Calculated properties

crystal	space group	system	functional	result
orthorhombic WTiSe<sub>4</sub>	#65	-	PBEsol+DMFT	Sommerfeld parameter γ 12.126 mJ/(mol K²)
hexagonal LaPdIn	#189	-	r2SCAN meta-GGA	heat capacity at constant volume (50 K) 42.3 J/(mol K); heat capacity at constant volume (100 K) 63.6 J/(mol K); heat capacity at constant volume (200 K) 71.7 J/(mol K); heat capacity at constant volume (298 K) 73.5 J/(mol K); heat capacity at constant volume (600 K) 74.4 J/(mol K); heat capacity at constant volume (1000 K) 74.7 J/(mol K)
trigonal SrRhTeO<sub>6</sub>	#149	-	r2SCAN meta-GGA	heat capacity at constant volume (50 K) 27.9 J/(mol K); heat capacity at constant volume (100 K) 69.3 J/(mol K); heat capacity at constant volume (200 K) 130.5 J/(mol K); heat capacity at constant volume (298 K) 167.4 J/(mol K); heat capacity at constant volume (600 K) 206.1 J/(mol K); heat capacity at constant volume (1000 K) 217.8 J/(mol K)
Sc2ZrIr	Cmcm	-	r2SCAN meta-GGA	E above hull 88 meV atom⁻¹; atomisation energy per atom 5.80 eV/atom; Fermi-level density of states 0.89 per eV per atom; unenhanced Sommerfeld coefficient γ 8.36 mJ/(mol K²); ρ<sub>calc</sub> 7.30 g/cc; ΔH<sub>f</sub> (incl. SOC) -0.581 eV/atom
hexagonal Hf<sub>6</sub>GaSn<sub>2</sub>	#189	-	r2SCAN meta-GGA	E above hull 0.0 meV atom⁻¹; atomisation energy per atom 5.72 eV/atom; Fermi-level density of states 0.49 per eV per atom; unenhanced Sommerfeld coefficient γ 10.35 mJ/(mol K²); ρ<sub>calc</sub> 11.95 g/cc; ΔH<sub>f</sub> (incl. SOC) -0.443 eV/atom
NiAl3	Pmmm	-2.4% biaxial strain in the (010) plane	PBEsol+DMFT	Sommerfeld parameter γ 4.060 mJ/(mol K²)
rhombohedral EuZr<sub>4</sub>S<sub>8</sub>	#166	-	r2SCAN meta-GGA	E above hull 0.0 meV atom⁻¹; atomisation energy per atom 5.68 eV/atom; Fermi-level density of states 0.38 per eV per atom; unenhanced Sommerfeld coefficient γ 11.6 mJ/(mol K²); ρ<sub>calc</sub> 4.07 g/cc
trigonal TiMoCN	#157	-	PBEsol+DMFT	Sommerfeld parameter γ 4.956 mJ/(mol K²)
cubic ZrIrPdIn	#216	-	r2SCAN meta-GGA	E above hull 51 meV atom⁻¹; atomisation energy per atom 5.55 eV/atom; Fermi-level density of states 0.56 per eV per atom; unenhanced Sommerfeld coefficient γ 5.32 mJ/(mol K²); ρ<sub>calc</sub> 11.96 g/cc; ΔH<sub>f</sub> (incl. SOC) -0.715 eV/atom
Sc2MgPt2	Immm	-	r2SCAN meta-GGA	E above hull 35 meV atom⁻¹; atomisation energy per atom 5.29 eV/atom; Fermi-level density of states 0.78 per eV per atom; unenhanced Sommerfeld coefficient γ 9.20 mJ/(mol K²); ρ<sub>calc</sub> 8.90 g/cc; ΔH<sub>f</sub> (incl. SOC) -1.053 eV/atom
cubic Au<sub>2</sub>Al	#225	-	r2SCAN meta-GGA	softest optical mode frequency at q = 0 (negative if unstable) 98.85 cm-1; orientation-averaged linear thermal expansion coefficient α<sub>L</sub>(300 K) 15.06 ppm/°C; macroscopic Grüneisen parameter at room temperature 2.495; heat capacity at room temperature under constant pressure 74.16 J/(mol K); third-law entropy at 298.15 K 127.47 J/(mol K)
Ca3InP3	Pnma	-	r2SCAN meta-GGA	heat capacity at constant volume (50 K) 39.9 J/(mol K); heat capacity at constant volume (100 K) 99.4 J/(mol K); heat capacity at constant volume (200 K) 147.7 J/(mol K); heat capacity at constant volume (298 K) 161.7 J/(mol K); heat capacity at constant volume (600 K) 171.5 J/(mol K); heat capacity at constant volume (1000 K) 173.6 J/(mol K)
monoclinic Ce<sub>3</sub>NpZr<sub>2</sub>N<sub>6</sub>	#12	-	r2SCAN meta-GGA	E above hull 3 meV atom⁻¹; atomisation energy per atom 6.48 eV/atom; Fermi-level density of states 0.66 per eV per atom; unenhanced Sommerfeld coefficient γ 18.6 mJ/(mol K²); ρ<sub>calc</sub> 8.90 g/cc; ΔH<sub>f</sub> (incl. SOC) -1.789 eV/atom
orthorhombic BaAu<sub>2</sub>VSe<sub>4</sub>	#23	-	r²SCAN+rVV10	heat capacity at constant volume (50 K) 103.2 J/(mol K); heat capacity at constant volume (100 K) 149.6 J/(mol K); heat capacity at constant volume (200 K) 181.6 J/(mol K); heat capacity at constant volume (298 K) 191.2 J/(mol K); heat capacity at constant volume (600 K) 197.6 J/(mol K); heat capacity at constant volume (1000 K) 198.4 J/(mol K)
Zr4AsN2S	P-6m2	-	r2SCAN meta-GGA	E above hull 98 meV atom⁻¹; atomisation energy per atom 6.45 eV/atom; Fermi-level density of states 0.42 per eV per atom; unenhanced Sommerfeld coefficient γ 7.84 mJ/(mol K²); ρ<sub>calc</sub> 6.74 g/cc
HfTiTa2Ge2	I4mm	-	PBEsol+DMFT	Sommerfeld parameter γ 6.780 mJ/(mol K²)